Calculations on digallium trisulfide (Ga2S3) (R-3m) with r2SCAN+rVV10 yield an exfoliation energy of 18.2 meV/Å².